At the MS2 level, Cu2CoSnS4 (CCoTS) in Fmm2 shows a unit cell volume (32 atoms) of 618.6 Å³.

According to LDA, hexagonal MnNiSi has a unit cell volume (Z = 2) of 63.97 Å³.